Calculated properties

Ga3O3(AsO4) [R3m]
functional: r2SCAN meta-GGA
shear modulus: 66 GPa
Young modulus: 175 GPa

RbVBr6 [#12]
functional: N12
formation energy from the elements: -0.9 eV atom⁻¹

WCo7 [#187], isolated Sn solute atom
functional: r2SCAN meta-GGA
remark: it replaces W; with a chemical potential of 0.0 eV for the replaced atom
ΔH_sol (elemental solute reference): 0.11 eV

NaHfTe2 [#164]
functional: r²SCAN+rVV10
N(EF) including spin-orbit coupling: 0.50 per eV per atom